DFT results

Crystal & Symmetry & Method & Result \\
\hline
L10 NiPt & - & LDA & net magnetic moment 0.92 μB/formula unit \\
Tl4YNp3S8 & R-3m & r²SCAN+rVV10 & total magnetic moment 0.00 μB per formula unit \\
B4 magnesia & - & HSE06 & magnetic moment 0.00 μB per formula unit \\
Cs2Pb2O3 & I213 & HSE06 & total magnetic moment per formula unit 0.00 μB \\